DFT results

When Mn$_{3}$RuY$_{2}$ (R$\bar{3}$m) is calculated with r2SCAN, the mass density is 6.56 g/cc, the cohesive energy is 4.23 eV/atom and the N(E$_{F}$) is 0.68 per eV per atom.

When LiF (Fm-3m) is calculated with PBE, the bulk modulus B is 67 GPa. Experiment gives it a bulk modulus of 67.1 GPa (NaCl structure, 298 K, adiabatic).

When BiCZr$_{2}$ (P6$_{3}$/mmc) is calculated with r2SCAN, the intraband plasma energy at the r2SCAN level is 5.47 eV, the r2SCAN resistivity of a square wire of width 8 nm at room temperature is 25.9 micro-ohm cm, the phonon contribution to the resistivity at 77 K (Ziman formula, r2SCAN meta-GGA) is 3.73 micro-ohm cm, the temperature coefficient of the phonon-limited resistivity at room temperature in r2SCAN is 0.37 % per K, the τ$_{Drude}$ (300 K, r2SCAN) is 7.8 fs and the ratio of the largest to the smallest principal resistivity is 2.74.

When α-magnesium dihydride (P4$_{2}$/mnm) (+6.75% shear deformation between [001] and [100]) is calculated with HSE06@PBE, the calculated electronic band gap is 4.64 eV.

We ran r2SCAN on F$_{4}$HoTl (Cmcm) and found that its mass density is 6.20 g/cc and its decomposition energy (negative if stable) is 85 meV atom⁻¹.

When LiPt$_{7}$ (Fm$\bar{3}$m) is calculated with PBEsol, the electrical resistivity at 300 K is 9.6 micro-ohm cm.

We ran r2SCAN on Ca$_{2}$Cu$_{2}$I (P6$_{3}$/mmc) and found that its charge-current spin polarization P$_{j}$ (majority spin positive) is 0.0 % and its plasma frequency anisotropy (ω$_{p}$,max − ω$_{p}$,min) is 3.64 eV.

When CaHgI3 (R3c) is calculated with r2SCAN, the heat of formation is -1.21 eV/atom.

When KLiI2 (P4/mmm) is calculated with HSE06@PBE, the calculated electronic band gap is 4.34 eV.

When Cu substituting for Zn in Mg3Zn2CdO6 (P31m) (1 in 6) is calculated with PBEsol, the net magnetic moment of the simulation cell (spin only) is 1 Bohr magnetons and the largest single-site spin moment (m$_{max}$) is 0.568 Bohr magnetons.

We ran LDA on FSbSrZn (P4/nmm) and found that its volume per atom is 20.3 Å³/atom.

When PtSnZr (F$\bar{4}$3m) is calculated with r2SCAN, the calculated minimum direct band gap is 1.88 eV.

We ran r2SCAN on Tl2Ba2Si2O7 (R-3m) and found that its mass density is 5.21 g/cc, its decomposition energy (negative if stable) is 207 meV atom⁻¹ and its cohesive energy is 5.34 eV/atom.

When Cs$_{2}$S$_{3}$Ti (Cmcm) is calculated with r2SCAN+rVV10, the volume per atom is 30.6 Å³/atom.

When SbTeTh (P4/nmm) is calculated with PBEsol with the coupling to phonons, the Sommerfeld coefficient is 3.96 mJ/(mol K²).

When BiIO$_{2}$Sr (C2/m) is calculated with HSE06, the calculated electronic band gap is 4.12 eV.